First-principles data

Formula, Space group, System, Method, Result
Nb3 Rh1, Pm3̄n, "Pb_Rh center, substituted fraction x = 1/8", r2SCAN, lattice constant a 5.173 Å; mean distance from the doped site to its 12 nearest neighbours 2.952 Å; change in volume per atom 1.434 %
Cu2 Mg1 Se4 Sn1, I4̄2m, -, HSE06, volume 24.3 Å³ per atom
Cl2 H6 N2 Pb1, C2/m, -, r2SCAN+rVV10, hole mass (at 2° from the normal to the ab plane) 1.1 m_e; hole mass (along b) 2.5 m_e; hole mass (at 2° from a) 6.0 m_e
As1 Ni1 Pd5, P4/mmm, -, r2SCAN, nearest neighbours (Pd–As) 2.49 Å; nearest neighbours (Ni–Pd) 2.74 Å; nearest neighbours (Pd–Pd) 2.74 Å
ordered AlSb₀.₅P₀.₅, I4̄2d, -, "AMSET without the carriers' screening of phonons (r2SCAN's bands fitted to HSE06's, with spin-orbit coupling)", mobility of holes at 600 K by AMSET 51 cm²/(V s); peak power factor with holes at 600 K by AMSET 32.5 μW/(cm K²); Seebeck coefficient with 10¹⁹ holes per cm³ at 600 K by AMSET 414 μV/K; peak figure of merit with holes at 600 K for an assumed lattice 0.87; mobility of holes at 600 K by AMSET along the second-best axis 47 cm²/(V s); rate at which polar phonons scatter holes in the pure crystal at 600 K 41.5 per ps
CaYCuTe2Se, Cmcm, -, HSE06+SOC, undoped Seebeck coefficient with scattering by density of states (600 K) 223 μV/K
Pt1 Rh1 Ru1 V1, Pmmm, -, r2SCAN, width of hyperbolic range 0.00 eV; mean interband ε2 from 800 to 2500 nm 67
C₁₄H₈Ag₂N₈, P1̄, -, r2SCAN+rVV10, energy above hull 308 meV/atom; cohesive energy 5.19 eV/atom; density 2.42 g/cm³